WC gives half-Heusler TaFeSb (space group F-43m) a volume of the conventional unit cell (12 atoms) of 204.8 Å³ and a volume per atom of 17.06 Å³.
r²SCAN+rVV10 predicts that Zr2ScTe4 (space group C2/m, monoclinic) has a unit cell volume (14 atoms) of 384.9 Å³.
DFT-HSE06 predicts that rock-salt ZnO (space group Fm-3m) has a cell volume of 78.08 Å³, a number of formula units Z of 4 and a volume per atom of 9.760 Å³.
SOGGA predicts that CuPt3 (space group I4/mmm, tetragonal) has a volume of the conventional unit cell of 112.3 Å³ and a number of atoms in the cell of 8.
MACE-MPA-0 (machine-learned potential) predicts that Zr2Ti3Al3 (space group F222) has a volume of the unit cell of 580.8 Å³ and a number of atoms in the cell of 32.
DFT-PBEsol gives Cs2TeI4Cl2 (space group I4/mmm, tetragonal) a volume of the conventional unit cell of 723.7 Å³, a number of atoms in the cell of 18 and a volume per atom of 40.21 Å³.
SevenNet-0 (machine-learned potential) predicts that SnCO4 (space group C2/m, monoclinic) has a cell volume V of 337.0 Å³ and a number of atoms in the cell of 24.
DFT-r2SCAN gives LaMg2Si2 (space group P4/mmm) a unit-cell volume (5 atoms) of 108.2 Å³.
DFT-PBEsol predicts that In2PAs (space group P-3m1, trigonal) has a volume of the unit cell of 349.1 Å³ and a number of formula units Z of 4.
rev-vdW-DF2 predicts that gamma-indium monoselenide has a cell volume (hexagonal axes, 12 atoms) of 358.7 Å³ and a volume per atom of 29.89 Å³.
DFT-PBEsol predicts that chalcopyrite cadmium tin phosphide has a conventional cell volume of 400.3 Å³, a number of atoms in the cell of 16 and a volume per atom of 25.02 Å³.
DFT-r2SCAN predicts that Cu2NiSn (space group Fm-3m) has a volume of the unit cell of 215.8 Å³ and a number of atoms in the cell of 16.
DFT-r2SCAN predicts that scheelite-type EuLiF4 has a conventional cell volume (Z = 4) of 299.8 Å³.
PET-MAD-S 1.6 (machine-learned potential) predicts that Nb3WO8 (space group P2/m) has a unit cell volume (Z = 1) of 138.9 Å³ and a volume per atom of 11.58 Å³.
DFT-PBEsol predicts that SrAgTeBr (space group P4/nmm) has a volume of the unit cell of 216.1 Å³, a number of atoms in the cell of 8 and a volume per atom of 27.01 Å³.
DFT (LDA) predicts that AsTaO4 (space group Cmmm, orthorhombic) has a unit cell volume (12 atoms) of 142.5 Å³ and a volume per atom of 11.87 Å³.
GFN1-xTB (tight binding) predicts that NiCo2Si6 (space group Fmmm, orthorhombic) has a unit cell volume of 503.7 Å³, a number of atoms in the cell of 36 and a volume per atom of 13.99 Å³.
DFT-PBE gives ordered Mg0.2Zn0.8S (space group R3m, rhombohedral) a cell volume V (hexagonal axes, 30 atoms) of 622.2 Å³.
DFT-r2SCAN gives ordered AlSb0.125As0.875 (space group F-43m, cubic) a volume of the conventional unit cell of 1515 Å³ and a number of atoms in the cell of 64.
PET-MAD-S 1.6+D3(BJ) (machine-learned potential) predicts that Co2GeSi (space group P21) has a volume of the conventional unit cell of 175.9 Å³ and a number of atoms in the cell of 16.
DFT-HSE06 gives Mo6C5 (space group C2/m, monoclinic) a volume of the unit cell (22 atoms) of 245.5 Å³.
HSEsol gives dicobalt carbide (Co2C) (space group Pbcn, orthorhombic) a unit cell volume of 101.3 Å³ and a number of atoms in the cell of 12.
DFT-r2SCAN predicts that IrLa2O5 (space group I4/m, tetragonal) has a unit-cell volume (32 atoms) of 473.0 Å³.
DFT-r2SCAN predicts that SrBe2P2 (space group I4/mmm) has a volume of the conventional unit cell of 168.4 Å³ and a number of atoms in the cell of 10.
DFT (LDA) predicts that SnGeBi2Te5 (space group R3m, rhombohedral) has a volume of the unit cell (hexagonal axes) of 849.6 Å³, a number of formula units Z of 3 and a volume per atom of 31.47 Å³.
DFT-r2SCAN predicts that AlScTeO6 (space group P-31c, trigonal) has a unit cell volume of 194.8 Å³, a number of formula units Z of 2 and a volume per atom of 10.82 Å³.
BEEF-vdW gives Nb3Ta2CN4 (space group P-6m2, hexagonal) a unit cell volume (Z = 1) of 111.0 Å³.
DFT-r2SCAN gives Li2Ge (space group Cmcm, orthorhombic) a unit cell volume (12 atoms) of 183.1 Å³.
PET-OMAD-S+D3(BJ) (machine-learned potential) predicts that Cd3SeTe2 (space group P6_3mc, hexagonal) has a unit cell volume (12 atoms) of 372.1 Å³.
CHGNet 0.3.0 (machine-learned potential) gives stannite-type SnCdCu2Te4 a volume of the unit cell of 499.5 Å³, a number of atoms in the cell of 16 and a volume per atom of 31.22 Å³.
PET-OMat-S (machine-learned potential) predicts that Sn4SSe3 (space group R-3m) has a cell volume V (hexagonal axes) of 649.2 Å³ and a number of formula units Z of 3.
DFT-PBEsol predicts that SnIn2GeS4 (space group P2/m, monoclinic) has a volume of the conventional unit cell of 172.5 Å³ and a number of formula units Z of 1.